intermetallic Ba₄CaMg(101) slab (P4/mmm), top layer CaMg, then Ba; r2SCAN meta-GGA; E_vac − EF 2.85 eV
iridium molybdenum oxide (IrMoO₆) (P2₁/c), (001) face; r2SCAN meta-GGA; E_vac − EF 7.09 eV
RuSi4P4 (P1), (101) surface, ending in half a plane of P over P and Si; r2SCAN meta-GGA; E_vac − EF 5.19 eV
scandium silicide (Sc₃Si₅) (P6̄2m), (101̄0) face; r2SCAN meta-GGA; E_vac − EF 4.38 eV
copper gallium vanadium oxide (Cu₃GaV₄O₁₄) (P1), (010) face, top layer O, then VO (out of V₂O), O, O, Ga and O; r2SCAN+U; E_vac − EF 7.11 eV
SrCu2As2, (100) film, about 11 Å thick (on the ordered crystal's own axes), with Ni for the outermost Cu; HSE06 hybrid DFT; E_vac − EF 4.14 eV
palladium copper silicide (Pd₅Cu₂Si) (Pbam), (041) face; r2SCAN meta-GGA; E_vac − EF 4.90 eV
intermetallic Mg₃ZrCu₄(101̄0) slab (R3̄m), 6.4 Å thick film; DFT (PBEsol); E_vac − EF 3.66 eV
Rh3IrGe4 (Pm), (001) surface, ending in Ge over Rh, Rh, Ge, Ge and Ir; r2SCAN meta-GGA; E_vac − EF 4.55 eV
intermetallic Pd₂CuSn(101) slab (P4/mmm); r2SCAN meta-GGA; E_vac − EF 4.46 eV
A15 Nb₃Ir(221) slab; r2SCAN meta-GGA; E_vac − EF 3.83 eV
C15 HfCo₂(111) slab (Fd3̄m), top layer a half-occupied layer of Hf, then Co; r2SCAN meta-GGA; E_vac − EF 4.18 eV
Ti₂GeN(101̄1) slab (P6₃/mmc), top layer Ge, then Ti and N; r2SCAN meta-GGA; E_vac − EF 3.72 eV
intermetallic CoCuAl₅(112̄0) slab (R3m), 4.2 Å thick film; DFT (PBEsol); E_vac − EF 4.33 eV
lithium nickel gallium silicide (Li₂Ni₂Ga₂Si) (R3̄m), (011̄5) face, without spin polarization; DFT (PBEsol); E_vac − EF 3.08 eV
intermetallic Co₂AgSn₄(101̄1) slab (R3̄m), 10.7 Å thick film; DFT (PBEsol); E_vac − EF 4.37 eV
titanium copper antimonide (Ti₅CuSb₂) (I4/mcm), (100) face; r2SCAN meta-GGA; E_vac − EF 4.19 eV
intermetallic DyZn₁₂(100) slab (I4/mmm), top layer a half-occupied layer of Zn, then DyZn₄; r2SCAN meta-GGA; E_vac − EF 4.31 eV
CaPrGe3 (Cmcm), (131) surface; r2SCAN meta-GGA; E_vac − EF 3.70 eV
calcium palladium platinum germanide (CaPdPtGe₂) (I4̄m2), (100) face, 8.6 Å thick film; DFT-LDA; E_vac − EF 4.25 eV
L21 Pd₂MnAl(331) slab; r2SCAN meta-GGA; E_vac − EF 4.31 eV
hafnium zirconium nitride (HfZr₂N) (Cmc2₁), (021) face, top layer a half-occupied layer of Zr, then Hf; r2SCAN meta-GGA; E_vac − EF 3.55 eV
Cu10Sn3 (P63/m), (0001) surface, ending in CuSn3 over 4 Cu; r2SCAN meta-GGA; E_vac − EF 4.82 eV
lanthanum indium oxide (La₂InO₂) (I4/mmm), (001) face; DFT (PBEsol); E_vac − EF 3.56 eV
intermetallic Ca₂PtZn₆(101̄0) slab (P3̄m1), top layer CaZn, then 2 Zn; r2SCAN meta-GGA; E_vac − EF 2.87 eV
intermetallic LaAgZn₂(001) slab (Pnma), 15.3 Å thick film; BLYP; E_vac − EF 1.81 eV
intermetallic NbCoIrZn(111) slab (F4̄3m), top layer Co, then Nb; r2SCAN meta-GGA; E_vac − EF 4.37 eV
intermetallic CaLa₂Ir(112̄0) slab (R3̄m), 8.3 Å thick film; DFT (PBEsol); E_vac − EF 2.91 eV
calcium gallium antimonide (Ca₅Ga₂Sb₆) (Pbam), (010) face, top layer Sb, then Sb and Ca; r2SCAN+rVV10; E_vac − EF 3.97 eV
Y2Ni12P7 (P-6), (11-20) surface, ending in Ni over YP (out of Y2P), Ni, NiP and Ni2P; r2SCAN meta-GGA; E_vac − EF 4.04 eV
YNiAl2 (Cmcm), (010) surface, no spin; DFT (PBEsol); E_vac − EF 2.82 eV
intermetallic YRu₄Sn₆(110) slab (I4̄2m), top layer RuSn, then 2 Sn; r2SCAN meta-GGA; E_vac − EF 4.43 eV